First-principles data

PtIrFeV (Pmmm) was studied in r²SCAN-L (remark: doubtful), where its volume of the conventional unit cell equals 55.40 Å³, its number of atoms in the cell equals 4 and its volume per atom equals 13.85 Å³.
GeBiSbSe₄ (R3m) was studied in r²SCAN+rVV10, where its volume of the conventional unit cell (hexagonal axes) equals 558.2 Å³ and its number of atoms in the cell equals 21.
Within AM05, BeLiAs (P6₃mc) is found to have a volume of the conventional unit cell of 79.34 Å³ and a number of atoms in the cell of 6.
Within GFN1-xTB (tight binding), zinc blende AlP is found to have a volume of the conventional unit cell of 172.0 Å³ and a number of atoms in the cell of 8.
Within r²SCAN+D3(BJ), ScTaO4 (P2/m) is found to have a volume of the conventional unit cell (Z = 1) of 78.63 Å³.
Al₃Fe₂La₅ (Cmcm) was studied in DFT-r2SCAN, where its volume of the conventional unit cell equals 1063 Å³, its number of formula units Z equals 4 and its volume per atom equals 26.58 Å³.
Within r²SCAN+rVV10, molybdenite (MoS₂) (P6₃/mmc) is found to have a volume of the conventional unit cell (6 atoms) of 108.4 Å³.
Within DFT-HSE06, In₂AlAs₃ (P6₃22) is found to have a volume of the conventional unit cell of 258.8 Å³, a number of formula units Z of 2 and a volume per atom of 21.57 Å³.
Within DFT-r2SCAN, Mg3Rh4Pb (R-3m) is found to have a volume of the conventional unit cell (hexagonal axes) of 373.9 Å³ and a number of atoms in the cell of 24.
Within DFT-PBEsol, CSi₃ (R3m) is found to have a volume of the conventional unit cell (hexagonal axes, Z = 3) of 169.8 Å³ and a volume per atom of 14.15 Å³.
GaAgSTe (I2₁2₁2₁) was studied in DFT-PBEsol, where its volume of the conventional unit cell equals 399.7 Å³, its number of atoms in the cell equals 16 and its volume per atom equals 24.98 Å³.
Within r²SCAN+D4, ordered K₀.₇₅Rb₀.₂₅Br (Cmmm) is found to have a volume of the conventional unit cell of 591.6 Å³ and a number of atoms in the cell of 16.
Within DFT-PBE, fcc Ag is found to have a volume of the conventional unit cell (4 atoms) of 71.32 Å³ and a volume per atom of 17.83 Å³.
AgPd₆Pt (P4/mmm) was studied in DFT-PBEsol, where its volume of the conventional unit cell equals 118.9 Å³, its number of formula units Z equals 1 and its volume per atom equals 14.86 Å³.
Pd₉RuMn₂ (P-3m1) was studied in DFT-r2SCAN, where its volume of the conventional unit cell equals 178.7 Å³ and its number of atoms in the cell equals 12.
Within DFT-r2SCAN, AgPS3 (C2/m) is found to have a volume of the conventional unit cell (20 atoms) of 442.8 Å³.
InHgPTe (R3m) was studied in HSE12s, where its volume of the conventional unit cell (hexagonal axes) equals 358.8 Å³, its number of atoms in the cell equals 12 and its volume per atom equals 29.90 Å³.
Within r²SCAN+U, TcTi₂O₆ (P-31m) is found to have a volume of the conventional unit cell of 186.7 Å³ and a number of atoms in the cell of 18.
Nb₈Si (I4/mmm) was studied in r²SCAN+SOC, where its volume of the conventional unit cell equals 314.8 Å³ and its number of atoms in the cell equals 18.
Within PET-OMAD-S (machine-learned potential), BP (P63/mmc) is found to have a volume of the conventional unit cell (Z = 2) of 40.59 Å³ and a volume per atom of 10.15 Å³.
Within MACE-MPA-0 (machine-learned potential), LaLuScMg3 (I4/mmm) is found to have a volume of the conventional unit cell of 640.2 Å³ and a number of atoms in the cell of 24.
Al₂NiCo (P4/mmm) was studied in PET-OMat-S (machine-learned potential), where its volume of the conventional unit cell equals 47.36 Å³ and its number of atoms in the cell equals 4.
Within GFN1-xTB (tight binding), HfSi₅C₆ (R3) is found to have a volume of the conventional unit cell (hexagonal axes) of 433.6 Å³, a number of formula units Z of 3 and a volume per atom of 12.04 Å³.
Within vdW-DF3-opt1, GaSrBa₂O (P4/mmm) is found to have a volume of the conventional unit cell (5 atoms) of 146.8 Å³.
Ta2SnO6 (C2/c) was studied in MACE-MPA-0 (machine-learned potential), where its volume of the conventional unit cell equals 483.4 Å³ and its number of formula units Z equals 4.
wurtzite GaN was studied in optB88-vdW, where its volume of the conventional unit cell (Z = 2) equals 47.38 Å³.
Al₂Zr₂GeO₁₂B₂ (C2) was studied in DFT-r2SCAN, where its volume of the conventional unit cell equals 369.4 Å³ and its number of atoms in the cell equals 38.
VFeO₄ (Cmmm) was studied in PET-OMat-S (machine-learned potential), where its volume of the conventional unit cell (12 atoms) equals 125.9 Å³.
Within DFT-PBE, IrPS (Pca2₁) is found to have a volume of the conventional unit cell of 184.4 Å³ and a number of formula units Z of 4.
Within DFT-PBE, ordered In₀.₈Ga₀.₂Sb (I-4m2) is found to have a volume of the conventional unit cell of 704.3 Å³ and a number of atoms in the cell of 20.
InNi₉Sb₂ (P-3m1) was studied in DFT-r2SCAN, where its volume of the conventional unit cell equals 150.4 Å³, its number of atoms in the cell equals 12 and its volume per atom equals 12.53 Å³.
Within DFT-PBEsol, In₄As₂PSb (I-4) is found to have a volume of the conventional unit cell (16 atoms) of 463.2 Å³.